DFT results

formula & method & unit cell volume [Å³] & number of formula units Z & volume per atom [Å³] \\
\hline
tetragonal BCr₂ & HSE06 hybrid DFT & 108.6 & 4 & 9.050 \\